At the AM05 level, Mg3Zn3Se4Te2 in P3m1 shows a unit-cell volume (Z = 1) of 325.3 Å³.

According to r2SCAN, MnFeAs in Pnma has a unit-cell volume (Z = 4) of 179.9 Å³.

According to PET-OMAD-S+D3(BJ) (machine-learned potential), WSSe in R3m has a unit-cell volume (hexagonal axes) of 158.1 Å³, a number of atoms in the cell of 9 and a volume per atom of 17.57 Å³.

At the optB88-vdW level, Cu$_2$Zn$_3$ in Fdd2 shows a unit-cell volume of 525.6 Å³, a number of formula units Z of 8 and a volume per atom of 13.14 Å³.

At the r2SCAN+rVV10 level, In$_2$S$_3$ (indium sulfide) in R$\bar{3}$c shows a unit-cell volume (hexagonal axes, Z = 6) of 661.8 Å³.

At the PBE level, Na5HoTe4 in Pmmn shows a unit-cell volume of 765.6 Å³ and a number of atoms in the cell of 20.

According to PET-OMat-S (machine-learned potential), CaZrAs$_2$Si$_2$ in Imm2 has a unit-cell volume of 250.7 Å³ and a number of atoms in the cell of 12.

According to r2SCAN, La$_2$CeO$_5$ in C2/c has a unit-cell volume of 532.5 Å³ and a number of atoms in the cell of 32.

According to PET-MAD-S 1.6 (machine-learned potential), Pb$_3$CdSe$_4$ in R$\bar{3}$m has a unit-cell volume (hexagonal axes, 24 atoms) of 666.8 Å³.

According to r2SCANh, Dy(OH)$_2$Br in P2$_1$/m has a unit-cell volume of 152.2 Å³, a number of atoms in the cell of 12 and a volume per atom of 12.68 Å³.

According to r2SCAN, Pb2MgZn7Sn2O8 in Cm has a unit-cell volume (40 atoms) of 640.4 Å³.

According to r2SCAN, Sc$_2$OsPb in Fm$\bar{3}$m has a unit-cell volume of 312.5 Å³ and a number of atoms in the cell of 16.

According to PBEsol, LiNi$_2$Si$_2$ in I4/mmm has a unit-cell volume of 132.4 Å³, a number of formula units Z of 2 and a volume per atom of 13.24 Å³.

At the HSE06+D3(BJ) level, MgAl$_2$S$_4$ (magnesium thioaluminate) in R$\bar{3}$m shows a unit-cell volume (hexagonal axes, 21 atoms) of 414.5 Å³ and a volume per atom of 19.74 Å³.

According to PBEsol, η-Ta$_2$N$_3$ in Pnma has a unit-cell volume (20 atoms) of 196.3 Å³.

At the PBE level, Tl$_2$SnCl$_6$ (thallium hexachlorostannate) in Fm$\bar{3}$m shows a unit-cell volume (36 atoms) of 1085 Å³.